MgHgS2 (R3m) was studied in LDA, where its unit cell volume (hexagonal axes) equals 279.9 Å³, its number of formula units Z equals 3 and its volume per atom equals 23.32 Å³.
orthorhombic HfWC$_2$ (Imma) was studied in PET-OMAD-S (machine-learned potential), where its unit cell volume equals 355.2 Å³, its number of formula units Z equals 8 and its volume per atom equals 11.10 Å³.
Within r2SCAN, Mg3CdSe4 (P-43m) is found to have a unit cell volume of 215.2 Å³, a number of formula units Z of 1 and a volume per atom of 26.90 Å³.
tetragonal Sc$_4$SiSe$_3$ (I4/mmm) was studied in PBEsol, where its unit cell volume equals 314.8 Å³ and its number of formula units Z equals 2.
trigonal SnGeSi (P3m1) was studied in PBEsol, where its unit cell volume (Z = 4) equals 305.3 Å³.
CdZnSSe (P3m1) was studied in RPBE, where its unit cell volume (4 atoms) equals 102.7 Å³ and its volume per atom equals 25.68 Å³.
CoNi2In (I-4m2) was studied in r2SCAN, where its unit cell volume equals 103.1 Å³ and its number of atoms in the cell equals 8.
trigonal NaSbTe$_2$ (P3m1) was studied in PBEsol, where its unit cell volume (Z = 1) equals 152.7 Å³ and its volume per atom equals 38.16 Å³.
In2O3 (Pbcn) was studied in PBE, where its unit cell volume (20 atoms) equals 256.6 Å³ and its volume per atom equals 12.83 Å³.
orthorhombic KHg$_2$AlS$_4$ (I222) was studied in PBEsol, where its unit cell volume (16 atoms) equals 404.1 Å³.
orthorhombic Mg$_2$VGa$_3$ (Cmcm) was studied in r2SCAN, where its unit cell volume (24 atoms) equals 417.8 Å³.
Within r²SCAN+U, CoAsO4 (I-4) is found to have a unit cell volume (Z = 2) of 198.6 Å³ and a volume per atom of 16.55 Å³.
HfBaSi3O9 (No. 150) was studied in r2SCAN, where its unit cell volume equals 572.5 Å³ and its number of formula units Z equals 3.
cubic Ra$_2$CaOsO$_6$ (Fm-3m) was studied in r2SCAN, where its unit cell volume (Z = 4) equals 605.6 Å³.
trigonal InGa$_2$Al$_3$As$_6$ (P3m1) was studied in r2SCAN, where its unit cell volume equals 284.7 Å³ and its number of atoms in the cell equals 12.
ferrite (elemental iron) was studied in rev-vdW-DF2, where its unit cell volume equals 22.12 Å³, its number of atoms in the cell equals 2 and its volume per atom equals 11.06 Å³.
Within r2SCAN, rock-salt silver monochloride (Fm-3m) is found to have a unit cell volume (8 atoms) of 170.5 Å³ and a volume per atom of 21.31 Å³.
orthorhombic Cs$_2$Pb$_2$I$_3$ClBr$_2$ (Fmmm) was studied in SevenNet-0 (machine-learned potential), where its unit cell volume equals 1874 Å³, its number of formula units Z equals 4 and its volume per atom equals 46.86 Å³.
Within MACE-MPA-0 (machine-learned potential), tetragonal Sr$_2$MgReS$_6$ (I4/m) (remark: doubtful: it relaxed to a cell whose proportions differ from the given one's by over 8%) is found to have a unit cell volume (Z = 2) of 434.0 Å³.
rhombohedral Al$_2$PAs (R3m) was studied in GFN1-xTB (tight binding), where its unit cell volume (hexagonal axes) equals 257.3 Å³ and its number of formula units Z equals 3.
triclinic C$_{16}$H$_{22}$Br$_6$F$_2$N$_2$Sn (P-1) was studied in r²SCAN+rVV10, where its unit cell volume (49 atoms) equals 595.4 Å³.
orthorhombic KLi$_2$FeO$_3$ (Cmcm) was studied in r²SCAN+U, where its unit cell volume equals 337.4 Å³ and its number of atoms in the cell equals 28.
Within r2SCAN, cubic ScNbOs$_2$ (Fm-3m) is found to have a unit cell volume (16 atoms) of 257.8 Å³.
orthorhombic InAl$_3$P$_2$Bi$_2$ (Amm2) was studied in PBEsol, where its unit cell volume equals 429.5 Å³ and its number of atoms in the cell equals 16.